Simulation summary

DFT-r2SCAN run on monoclinic Ag16F56Ga7Mg8Sc [C2/m, No. 12] finished: D_calc = 5.11 g/cm3, signed distance to the hull of all other phases (positive above) = 1 meV atom⁻¹, E_coh = 4.12 eV atom⁻¹
DFT-HSE06 run on tetragonal Ir3MgTi2 [P4/mmm, No. 123] finished: bulk modulus B_0 = 181 GPa
r2SCAN+U run on Mn3Fe2Ge3O12 [Ia-3d] finished: EFG V_zz (Ge) = -4.72 ×10²¹ V/m², Ge quadrupolar asymmetry parameter η_Q = 0.00, Ge quadrupolar coupling constant C_Q (absolute value) = 22.4 MHz, highest zero-field quadrupole resonance frequency of the Ge nuclei = 3.73 MHz, EFG V_zz (O) = 8.36 ×10²¹ V/m², O quadrupolar asymmetry parameter η_Q = 0.22
DFT-r2SCAN run on Sc2Fe3Ru [R-3m] finished: bulk modulus B_0 = 134 GPa
DFT-r2SCAN run on Zr2TiCo4As4 [Pm] finished: maximum integrated spin magnetization within an atomic sphere = 1.16 Bohr magnetons
r2SCAN+rVV10 run on monoclinic HfS3Sn [P21/m, No. 11], Sn-119 Moessbauer spectrometry finished: Sn isomer shift relative to CaSnO3 or SnO2 = 3.52 mm/s, electric quadrupole splitting at the tin nucleus = -1.23 mm/s, EFG V_zz (Sn) = 13.4 ×10²¹ V/m², Sn quadrupolar asymmetry parameter η_Q = 0.82
DFT-r2SCAN run on CaSn(BO3)2 [R-3] finished: high-frequency dielectric constant = 3.09, ε_ion = 5.45, optical refractive index = 1.76, double refraction = 0.121, sub-bandgap reflectance = 0.076, electronic polarizability α_e = 10.8 Å³ per formula unit; vs measured: refractive index = 1.66 (nordenskiöldine, dolomite type, at 589 nm, along c, natural mineral), size of the birefringence = 0.118 (nordenskioldine)
RPBE run on tetragonal IrLaSi3 (100) [I4mm, No. 107] (remark: on (100), nearest to Ir) finished: dissociative adsorption barrier of gas-phase H2 (RPBE) = 0.19 eV, RPBE energy of the H2 dissociation transition state relative to the gas-phase molecule and clean surface = 0.19 eV, RPBE dissociative adsorption energy of H2 (adjacent fragments) = -0.36 eV
DFT-r2SCAN run on orthorhombic BaGeO4Pb [P212121, No. 19], at 600 kelvin finished: 3rd-order/2nd-order force ratio in percent for thermal displacements with classical statistics = 25, percentage contribution of four-phonon processes to the scattering of heat-carrying phonons = 23, percentage of κ_lat carried by phonon coherences = 44
r2SCAN+D3(BJ) run on monoclinic Bi2Sb4Se3Te6 [Cm, No. 8], 2D sheet, 2L finished: cleavage energy E_cl = 0.32 J m-2
DFT-r2SCAN run on monoclinic Hf5P6Sc [C2/m, No. 12] finished: Hf–P nearest-neighbor distance = 2.61 Å, Sc–P nearest-neighbor distance = 2.62 Å
OFR2 run on Zn3Y2Mn [P4/mmm] finished: net spin moment = 0.53 μB per atom
DFT-HSE06 run on Hg7Sn [Fm-3m] finished: theoretical VBM–CBM gap = 0.00 eV
DFT-PBEsol run on hexagonal InNi2 finished: formation energy = -0.04 eV atom⁻¹
G0W0 from r2SCAN (with r2SCAN's spin-orbit coupling added) run on monoclinic Ga2O7Si2 [P21/c, No. 14] finished: theoretical direct QP gap (G₀W₀+SOC) = 7.17 eV, theoretical G₀W₀+SOC gap difference E_g(direct) − E_g(fundamental) = 0.11 eV
DFT-r2SCAN run on Zn3PCl2I [Pm] (remark: without LO-TO splitting) finished: top zone-centre optical mode = 393 cm^-1